LaPdCuIn intermetallic (R3m) by r2SCAN => modulus of the palladium nuclear quadrupole coupling e²Qq/h 154 MHz, highest nuclear quadrupole resonance frequency of palladium 46.2 MHz, electric field gradient Vzz at Cu 6.78 ×10²¹ V/m², EFG asymmetry parameter η at the Cu site 0.00, modulus of the copper nuclear quadrupole coupling e²Qq/h 36.0 MHz, highest nuclear quadrupole resonance frequency of copper 18.0 MHz